First-principles data

Compound	Symmetry	Theory	Ni-3d N(EF) per eV per Ni atom	As-4s N(EF) per eV per As atom	As-4p N(EF) per eV per As atom
As4 Ni5	No. 12	r2SCAN	0.62	0.048	0.40